crystal & symmetry & theory & remark & result \\
\hline
orthorhombic barium nickel molybdenum oxide (Ba4Ni6MoO16) & No. 42 & r²SCAN & - & magnetic moment per formula unit 0.00 μB \\
tetragonal Zr-Bi compound ZrBi2 & No. 140 & r²SCAN & - & total spin moment 0.00 μB per formula unit \\
mullite-type PrMn2O5 & - & HSE & 4f moments left out & net magnetic moment 0.00 μB/formula unit \\
hexagonal Zr-Be-Al compound Zr2BeAl3 & No. 194 & r²SCAN & - & magnetic moment 0.00 μB/formula unit \\
rhombohedral C69N4 & No. 146 & r²SCAN+rVV10 & - & M_tot 0.00 μB per formula unit \\
orthorhombic InSi2P & No. 25 & r²SCAN+rVV10 & - & total spin moment per formula unit 0.00 μB \\
orthorhombic yttrium iron telluride (Y5Fe2Te2) & No. 63 & r²SCAN+rVV10 & - & net moment per formula unit 0.00 μB \\
CsCl-type CoSi & No. 221 & r²SCAN & - & total spin moment 0.9 μB/formula unit \\